DFT results

formula & symmetry & case & functional & remark & result \\
\hline
C16H12Cl2OS & P21 & - & r2SCAN+rVV10 & - & computed bandgap energy 1.58 eV \\
C14H10N4O4 & P-1 & - & r2SCAN+rVV10 & - & b-axis hole effective mass 12 m_0 \\
Cr2GaN & P63/mmc & double counting: following, bands: pbesol, kelvin: 600 & PBEsol+DMFT at 600 K & - & magnetic-ion share of the DMFT DOS at the gap edge where that share is smaller (0 if gapless or if a wide band sets the gap) 0.00 % \\
TaMnCa2O6 & P21/m & - & r2SCAN+U & - & ΔE to next VB (same spin) 0.00 eV \\
Tb3Cu3Sb4 & I-43d & Cu on Tb's site & HSE06 hybrid DFT & further charges may be stable; 4f levels left out & trap level Et − Ev (0/−1) 0.01 eV; trap depth Ec − Et (0/−1) 0.56 eV; trap level Et − Ev (−1/−2) 0.05 eV; trap depth Ec − Et (−1/−2) 0.52 eV \\
YLaGeS & R3m & - & r2SCAN+rVV10 & - & bare Drude plasma energy 1.99 eV; minimum unscreened plasma energy over polarizations 1.72 eV; lowest plasmon energy 13.15 eV; solar-weighted absorptance of an optically thick sample 62 %; T_vis of a 10 nm film 46 %; spectral extent of optical hyperbolicity 0.00 eV \\
ZnSr2O3 & Pnma & at T = 300 K & r2SCAN meta-GGA & - & lattice thermal conductivity 4.1 W/m·K; isotopically pure κph 4.1 W/m·K; polycrystalline lattice thermal conductivity (100 nm grain size) 3.0 W/m·K; lattice thermal diffusivity αL 1.7 mm²/s; constant-volume heat capacity 2.45 MJ/(m³ K); heat-capacity-weighted anharmonic linewidth (% of frequency) 2.4 \\
Co3IrSb12 & R-3 & - & r2SCAN meta-GGA & - & DOS effective mass md* of the conduction band 0.18 m_0; electron effective density of states (Nc) at 300 K 1.9e+18 per cm³; splitting between the lowest and second-lowest conduction bands 0.16 eV; effective mass of holes 0.10 m_0; hole DOS mass mdh 0.086 m_0; hole effective density of states (Nv) at 300 K 6.3e+17 per cm³ \\
TiSeHI & R3m & - & TASK & - & directionally averaged hole effective mass (harmonic mean) 1.004 m_0 \\
Si5S6 & C2/m & under uniaxial strain of +0.8% in the [100] direction & r2SCAN meta-GGA & - & longest Si bond length in the first coordination shell 2.820 Å; mean transverse strain ε_trans 0.080 % \\
NiCo(PO4)2 & P21/m & - & r2SCAN+U & - & stiffness coefficient c46 2.9 GPa \\
Pt5Mo & Cmmm & - & r2SCAN meta-GGA & - & magnitude of ms(Mo) with SOC 0.00 μB; spin contribution to the total magnetic moment with SOC 0.00 μB per formula unit \\